Computed values

r2SCAN meta-GGA run on Nb2FeIr5 (Amm2) finished: states at the Fermi level = 0.59 per eV per atom
HSE06 hybrid DFT run on ordered K1.5Li1.5As (R-3m) finished: calculated least direct gap = 1.79 eV, calculated band gap with spin-orbit coupling = 1.58 eV
HSE06 hybrid DFT run on Ag2Ga2Se3S (C2), silver-site vacancy (V_{Ag}) finished: transition level above valence band (0/-1) = 0.06 eV, transition level below conduction band (0/-1) = 1.59 eV
r2SCAN meta-GGA run on Ag3Ga3Sn (P63/mmc) finished: formation energy = 0.11 eV/atom
r2SCAN meta-GGA run on LiNbOsGe (F-43m) finished: mean Bader charge (Li) = 0.84 e, mean Bader charge (Nb) = 1.08 e, mean Bader charge (Os) = -1.56 e, mean Bader charge (Ge) = -0.36 e
r2SCAN+rVV10 run on Na2PuBr5 (Cmcm) finished: site moments (Pu) = 4.78 μB
r2SCAN meta-GGA run on YNi2As2 (P4/nmm) finished: resistivity times mean free path along worst axis = 31.7 ×10⁻¹⁶ Ω m²
r2SCAN+rVV10 run on C9H8F7NSi (P-1) finished: electron density of states mass = 6.7 m_e, effective density of conduction states at 300 K = 4.3e+20 per cm³, distance to the next conduction band = 0.01 eV, hole mass = 19 m_e, hole density of states mass = 9.9 m_e, effective density of valence states at 300 K = 7.8e+20 per cm³
DFT (PBEsol) run on Mg12Ag2AlGa (Cmmm) finished: longest distance from Al to its first shell of neighbours = 3.211 Å
r2SCAN+rVV10 run on MgRh2In (Fm-3m) finished: density of states within about 0.2 eV of the Fermi level = 0.316 states/eV per atom, mean Fermi velocity = 7.322 10⁵ m/s, Drude plasma energy (mean over directions) = 5.636 eV, resistivity times mean free path, ρλ (mean over directions) = 12.48 10⁻¹⁶ Ω m²
r2SCAN+rVV10 shifted to the HSE06 gap run on C3H5N5O3Zn (Cc) finished: refractive index at long wavelengths = 1.69, electronic permittivity = 2.86, refractive index at 589 nm = 1.71, birefringence at long wavelengths = 0.238, birefringence at 589 nm = 0.254, Abbe number = 44
r2SCAN meta-GGA run on Y8Ge5P (I-4) finished: colour CIELAB (L*) = 72, colour CIELAB (a*) = 0.00, colour CIELAB (b*) = 5, colour CIELAB (C*) = 5
r2SCAN+U run on K2CoV2O7 (P-421m) finished: effective density of valence states at 300 K = 7.5e+20 per cm³, distance to the next valence band of its spin = 0.00 eV, distance to the valence top of the other spin = 0.32 eV
r2SCAN shifted to the HSE06 gap+SOC run on CsLiMgPo2 (I-4m2) finished: refractive index at long wavelengths = 2.44, electronic permittivity = 5.94, refractive index at 589 nm = 2.73, birefringence at long wavelengths = 0.013, birefringence at 589 nm = 0.042, onset of direct absorption at 1 per μm = 1.69 eV
r2SCAN+rVV10 run on C4H4Li2O6 (C2221), at 300 K finished: median speed (heat carriers) = 2.5 km/s
r2SCAN+rVV10 run on Tl3(SeH)4 (P-1) finished: states at Fermi level with spin-orbit coupling = 0.15 per eV per atom